Calculated properties

Within DFT (r2SCAN), Ba2Pb(BO3)2 (space group C2/m) is found to have a conventional cell volume of 328.2 Å³ and a number of atoms in the cell of 22.
Mg4LaCd (space group P4/mmm) was studied in r2SCAN+rVV10, where its cell volume (6 atoms) equals 145.8 Å³ and its volume per atom equals 24.30 Å³.
Within PBEsol+D3(BJ), Al2SbAs (space group P-4m2) is found to have a volume of the conventional unit cell of 100.8 Å³ and a number of formula units Z of 1.
Within PET-OMAD-S (machine-learned potential), Os2CdZn4Ga (space group R-3m) is found to have a volume of the unit cell (hexagonal axes, 24 atoms) of 342.9 Å³ and a volume per atom of 14.29 Å³.
Within DFT (r2SCAN), Ba3CaTe2Se2 (space group Cmmm) is found to have a unit cell volume of 607.4 Å³, a number of formula units Z of 2 and a volume per atom of 37.96 Å³.
Within DFT (r2SCAN), TiNb2 (space group C2/m) is found to have a volume of the unit cell of 212.4 Å³, a number of atoms in the cell of 12 and a volume per atom of 17.70 Å³.
Gd3Al2C2N2 (space group R-3m) was studied in DFT (r2SCAN), where its conventional cell volume (hexagonal axes) equals 379.4 Å³ and its number of formula units Z equals 3.
Within Stillinger-Weber (force field), Cd5STe4 (space group I-4) is found to have a volume of the unit cell (20 atoms) of 639.1 Å³.
ThRhSi3 (space group I4mm) was studied in DFT (r2SCAN), where its volume of the unit cell equals 175.6 Å³, its number of formula units Z equals 2 and its volume per atom equals 17.56 Å³.
LaRu2Al2B (space group P4/mmm) was studied in DFT (r2SCAN), where its cell volume (6 atoms) equals 100.7 Å³.
Y3Ru2Au (space group P4/mmm) was studied in DFT (r2SCAN), where its unit cell volume equals 124.2 Å³, its number of formula units Z equals 1 and its volume per atom equals 20.70 Å³.
Within MACE-MPA-0 (machine-learned potential), Sn2Si (space group P3m1) is found to have a volume of the conventional unit cell of 362.0 Å³ and a number of atoms in the cell of 12.
Cs3GaSe3 (space group C2/m) was studied in r2SCANh, where its cell volume V (28 atoms) equals 1110 Å³ and its volume per atom equals 39.64 Å³.
Within DFT (r2SCAN), 3C-SiC (space group F-43m) is found to have a conventional cell volume (8 atoms) of 82.67 Å³.
Within DFT (PBE), Ga4BAs5 (space group R3m) is found to have a unit cell volume (hexagonal axes) of 653.4 Å³, a number of formula units Z of 3 and a volume per atom of 21.78 Å³.
Zr3Sn2S8 (space group C2/m) was studied in DFT (r2SCAN), where its volume of the unit cell equals 647.7 Å³ and its number of atoms in the cell equals 26.
MnFe3Co3 (space group Fmm2) was studied in DFT (r2SCAN), where its conventional cell volume (Z = 4) equals 326.4 Å³.
Within hybrid DFT (HSE06), Hf3Mn3Ru4Ir2 (space group P4/mmm) is found to have a unit cell volume (Z = 1) of 186.4 Å³.
ZrTaV2Se6 (space group P2_1) was studied in r2SCAN+rVV10, where its cell volume V equals 1243 Å³, its number of atoms in the cell equals 60 and its volume per atom equals 20.71 Å³.
Within DFT (PBEsol), ordered Cd0.5Mg0.375Zn0.125O (space group P1) is found to have a volume of the unit cell (16 atoms) of 220.7 Å³ and a volume per atom of 13.80 Å³.
CH6MnN10 (space group P2_1/c) was studied in r2SCAN+rVV10, where its unit-cell volume (72 atoms) equals 748.8 Å³.
LaSc (space group P4/mmm) was studied in DFT (r2SCAN), where its unit cell volume (2 atoms) equals 61.85 Å³.
Sc2GaN3 (space group Imm2) was studied in DFT (r2SCAN), where its volume of the conventional unit cell (Z = 26) equals 1783 Å³.
Within MACE-MPA-0 (machine-learned potential), TiTa (space group I4_1/amd) is found to have a conventional cell volume of 278.6 Å³, a number of atoms in the cell of 16 and a volume per atom of 17.41 Å³.
Within MACE-MPA-0+D3(BJ) (machine-learned potential), Sc6IrO12 (space group R-3) is found to have a volume of the conventional unit cell (hexagonal axes) of 650.7 Å³ and a number of atoms in the cell of 57.
Within PET-OMat-S (machine-learned potential), InAl5P4As2 (space group P3m1) is found to have a unit-cell volume of 270.9 Å³, a number of atoms in the cell of 12 and a volume per atom of 22.57 Å³.
Within DFT (PBE), Li2AuBi (space group F-43m) is found to have a conventional cell volume (Z = 4) of 314.0 Å³.
SnAl3 (space group Cmmm) was studied in DFT (PBEsol), where its unit-cell volume equals 153.4 Å³, its number of atoms in the cell equals 8 and its volume per atom equals 19.18 Å³.
Within PET-OMat-S (machine-learned potential), SnSi5 (space group Imm2) is found to have a cell volume V (12 atoms) of 270.6 Å³ and a volume per atom of 22.55 Å³.
AgCuGa2O4 (space group P-6m2) was studied in DFT (PBEsol), where its cell volume V equals 91.23 Å³, its number of formula units Z equals 1 and its volume per atom equals 11.40 Å³.
Ag2InAsS4 (space group Aem2) was studied in DFT (PBEsol), where its unit cell volume equals 739.7 Å³ and its number of formula units Z equals 4.
Zr2InGa (space group Cmmm) was studied in OFR2, where its cell volume V equals 159.5 Å³ and its number of formula units Z equals 2.